calcium ferrite-type NaRh₂O₄ by HSE -> calculated minimum direct energy gap 0.17 eV
Tl₂MgCrF₆ in I4/mmm, No. 139 by r²SCAN+U shifted to the HSE06 gap -> n∞ 1.75, ion-clamped dielectric constant 3.08, n at 589 nm 1.78, Δn(λ → ∞) 0.019, birefringence at 589 nm 0.019, photon energy at which the direct absorption coefficient reaches 1 μm⁻¹ 4.04 eV
CsCaVS₄ in P2₁/m, No. 11 by r²SCAN+rVV10 shifted to the HSE06 gap -> calculated absorption edge offset above Eg 0.35 eV, photon energy at which the direct absorption coefficient reaches 10 μm⁻¹ 2.81 eV, direct-transition absorption coefficient α(589 nm) 0.00 per μm, ideal solar cell efficiency for a 0.5 μm thick absorber with direct absorption only 7.8 %
Y7ScO12 in C2/c by r²SCAN -> maximum phonon frequency 630 cm⁻¹, frequency of the highest longitudinal optical (LO) mode at the Γ point 630 cm⁻¹, mean vibrational frequency 326 cm⁻¹, Debye temperature θD from the average phonon frequency 625 K, maximum phonon gap width Δω_max 27 cm⁻¹, zero-point energy correction 60.6 meV per atom
beta-SrNH, O-on-N substitution (O_N) by HSE -> transition level ε(-/+) measured from the VBM 2.18 eV, transition level ε(-/+) measured down from the CBM 1.00 eV
Ag₃BiTe₄ in I4/mmm, No. 139, in the unit cell of In₃BiTe₄ by r²SCAN (remark: without LO-TO splitting) -> maximum zone-center phonon frequency (no LO-TO splitting) 83 cm⁻¹
Ba2In in P-62m by HSE -> E_form -0.3 eV per atom
Pd₂₃Pt₆Sb in I4/mmm, No. 139 by r²SCAN -> E_form 0.0 eV per atom